[r2SCAN+rVV10] AlSn₂Bi (R3̄m): net spin moment = 0.00 μB per atom
[r2SCAN meta-GGA] monoclinic V₆C₅ (C2/m): net spin moment = 0.00 μB per atom
[DFT (PBEsol)] PdCo₈ (I4/mmm), biaxially strained by +3% in the (001) plane: net spin moment = 1.52 μB per atom
[r2SCAN meta-GGA] FrOs₂O₆ (Fd3̄m): net spin moment = 0.00 μB per atom